First-principles data

At the LDA level, Sc2CuRh3Si4 (C222) (remark: doubtful: it includes the strain energy of another functional's geometry) shows an enthalpy of mixing ΔH$_{mix}$ from the I4/mmm end members ScRh$_2$Si$_2$ and ScCu$_2$Si$_2$ of 19.36 meV atom⁻¹.

At the LDA level, Ti$_3$GeN$_2$ (P6$_3$/mmc) (-2.25% biaxial strain in the (11-20) plane) shows a DOS within ~0.4 eV of E$_F$ of 0.459 states/eV per atom.

At the r²SCAN level, Sr$_2$MgRh$_3$As$_4$ (P$\bar{4}$m2) shows a wavelength of the dip in reflectivity of 440 nm and a dip reflectance of 20 %.

According to r²SCAN, SmBS3 (Pna21) has a largest electro-optic tensor element r$_{ij}$ of 4.18 pm/V, a maximum n³r of 67.4 pm/V and a largest n³r divided by the dielectric constant along the field of 4.31 pm/V.

At the r²SCAN level, LaAu$_3$Zn$_9$ (C2/m) shows an electron occupation of the 5d subshell per lanthanum atom of 3.1, a centre of gravity of the occupied La 5d states with respect to the Fermi energy of -2.12 eV, an electron occupation of the 4f subshell per lanthanum atom of 0.2, a centre of gravity of the occupied La 4f states with respect to the Fermi energy of -2.06 eV, an electron occupation of the 5d subshell per gold atom of 9.7 and a centre of gravity of the occupied Au 5d states with respect to the Fermi energy of -5.24 eV.

According to PET-MAD-S 1.6 (machine-learned potential), ordered MgSe$_{0.8}$Te$_{0.2}$ (R3m) has a cell volume per atom of 27.7 A^3/atom.

At the r²SCAN level, NaAg2InF6 (P21/c) shows a m$_e$* along b of 0.49 m0, an electron effective mass in a direction tilted 17 degrees from the a axis of 0.50 m0 and an electron mass 17° off the ab-plane normal of 0.51 m0.

According to HSE06, Ca on In's site in Ca3In2Si3O12 (Ia-3d) has a trap level E$_t$ − E$_v$ (1-/1+) of 1.00 eV and a trap depth E$_c$ − E$_t$ (1-/1+) of 4.66 eV.

At the HSE06 level, the (100) facet of ordered Ge$_{0.5}$Si$_{0.5}$C (Ama2) (13.2 Å film) shows a vacuum work function of 4.77 eV.

According to r²SCAN+rVV10, BaPd$_2$Bi$_2$ (I4/mmm) has a bare conduction-electron plasma energy E$_p$ of 4.40 eV, a smallest eigenvalue of the unscreened plasma frequency tensor of 4.34 eV, a position of the lowest plasmon resonance of 11.24 eV, a −ε$_1$/ε$_2$ at 633 nm of 0.14, a solar-weighted absorptance of an optically thick sample of 49 % and a visible light transmittance of a 10 nm film of 36 %.

At the r²SCAN level, Cr$_6$CN (P$\bar{1}$) shows a magnetic moment of 0.00 μ_B/atom.

At the r²SCAN level, ZrTi$_2$AuC (P4/mmm) shows a density of states at the Fermi level with spin-orbit coupling of 0.42 per eV per atom.

According to r²SCAN, Sr$_5$Zn$_2$Sn$_5$ (C2/m) has a lightness (L*) of 75, an a* (CIELAB colour) of 3, a b* coordinate in CIELAB colour space of 4 and a C* (CIELAB color) of 5.

At the r²SCAN level, Nb$_4$NiB (P4/mcc) shows a width of the photon-energy range with hyperbolic dispersion of 0.00 eV and an average interband contribution to Im(ε) in the 800–2500 nm range of 66.

At the PBEsol level, Hf$_2$Ta$_2$C$_2$SbP (P$\bar{6}$m2) shows a cell volume per atom of 14.9 A^3/atom.

According to r²SCAN, Ti5VMn4 (P4/mmm) has a magnetic moment of 0.21 μ_B/atom.

At the r²SCAN level, Zr2NiGa3 (Cm) shows an electron occupation of the 4d subshell per zirconium atom of 3.1, a centre of gravity of the occupied Zr 4d states with respect to the Fermi energy of -1.99 eV, an electron occupation of the 3d subshell per nickel atom of 8.8, a centre of gravity of the occupied Ni 3d states with respect to the Fermi energy of -1.94 eV, an electron occupation of the 4s subshell per gallium atom of 1.0 and a centre of gravity of the occupied Ga 4s states with respect to the Fermi energy of -7.04 eV.

At the r²SCAN level, nickel(III) sulfide (R$\bar{3}$c) shows a Re ε$_r$ at 633 nm wavelength of 1.2 and an imaginary part of the relative permittivity at 633 nm of 19.

According to PBEsol+DMFT, MgTiFe$_4$ (F$\bar{4}$3m) (+1% uniaxial strain along [111], other dimensions held) has a maximum long-time d-shell magnetic moment in the paramagnetic phase of 0.926 μ_B, a largest instantaneous d-electron local moment of 1.971 μ_B and a mass enhancement factor of 2.282.

According to PBEsol, the (11$\bar{2}$0) facet of TaWC$_2$ (P$\bar{6}$m2) (7.4 Å film) has a DOS within ~0.2 eV of E$_F$ of 0.563 states/eV per atom.

At the DD-r²SCANH with spin-orbit coupling level, ordered Mg$_{0.5}$Zn$_{0.5}$F$_2$ (Cmmm) shows a bandgap difference (lowest direct − fundamental, DD-r2SCANH) of 0.10 eV.

According to r²SCAN, ZnPt$_2$O$_5$ (Pmn2$_1$) (temperature: 300) has a maximum directional lattice thermal conductivity at 300 K from the Boltzmann transport equation with r2SCAN of 53.13 W/(m·K), an isotopically pure average lattice thermal conductivity at 300 K (r2SCAN, BTE) of 28.51 W/(m·K), a four-phonon scattering rate of heat-carrying phonons normalized to their total rate at 300 K (Boltzmann equation, r2SCAN functional) of 7.7 %, a phonon mean free path at which the normalized cumulative κ$_L$ reaches 0.5 (BTE with r2SCAN, T = 300 K) of 102.4 nm, a BTE-calculated LTC along the a axis at 300 K using r2SCAN of 53.13 W/(m·K) and a r2SCAN lattice thermal conductivity κ$_L$ in the b direction at 300 K from the phonon Boltzmann equation of 11.71 W/(m·K).

At the r²SCAN+rVV10 level, CsGd$_2$CuSe$_3$S (Cmcm) shows a centroid of the occupied Cu 3d PDOS (E$_{VBM}$ = 0) of -1.73 eV, an electron occupation of the 4p subshell per selenium atom of 4.8, a centroid of the occupied Se 4p PDOS (E$_{VBM}$ = 0) of -2.45 eV, an electron occupation of the 3p subshell per sulfur atom of 4.9 and a centroid of the occupied S 3p PDOS (E$_{VBM}$ = 0) of -2.99 eV.

At the PBE0 level, Be2Cd2STe3 (Pmm2) shows a computed bandgap of 2.52 eV.

At the r²SCAN level, HfNbNi$_6$ (P$\bar{6}$m2) shows an imaginary part of the interband dielectric function at 0.5 eV of 24, an imaginary part of the interband dielectric function at 0.75 eV of 22, an imaginary part of the interband dielectric function at 1 eV of 26, an imaginary part of the interband dielectric function at 1.25 eV of 39, an imaginary part of the interband dielectric function at 1.5 eV of 40 and an imaginary part of the interband dielectric function at 2 eV of 40.

At the r²SCAN+rVV10 level, Y$_2$SnSe (I4$_1$/amd) shows an electron occupation of the 4p subshell per selenium atom of 4.7 and a centre of gravity of the occupied Se 4p states with respect to the Fermi energy of -4.18 eV.

According to SevenNet-0 (machine-learned potential), Mn$_2$Mo (P6$_3$/mmc) has a bulk modulus B of 228 GPa.

According to r²SCAN with HSE06 band edges, a vacancy on the Bi sublattice (V$_{\mathrm{Bi}}$) in AgBiSCl$_2$ (Cmcm) (in the growth that favours it most) has an E$_{form}$ (E$_F$ at midgap) of 0.92 eV.

At the PBEsol level, WC-type ruthenium monoboride (+3.6% biaxial strain in the (11-20) plane, other dimensions held) shows a DOS within ~0.2 eV of E$_F$ of 0.294 states/eV per atom, an avg. Fermi velocity v$_F$ of 6.210 10⁵ m/s, an elastic strain energy of 61.50 meV atom⁻¹ and an average of the two in-plane principal stresses (tension taken as positive) of 25.34 GPa.

At the r²SCAN+rVV10 level, NaTlAg$_2$Te$_2$ (P$\bar{3}$m1) shows an energy separation ΔE to the next valence band of 0.00 eV.

According to r²SCAN, CrMnIr6 (P4/mmm) has an imaginary part of the interband dielectric function at 0.5 eV of 125, an imaginary part of the interband dielectric function at 0.75 eV of 72, an imaginary part of the interband dielectric function at 1 eV of 55, an imaginary part of the interband dielectric function at 1.25 eV of 52, an imaginary part of the interband dielectric function at 1.5 eV of 36 and an imaginary part of the interband dielectric function at 2 eV of 43.

According to linear response in r²SCAN, Zr$_2$Se$_3$ (R$\bar{3}$) has an EPC constant λ calculated with r2SCAN of 0.53.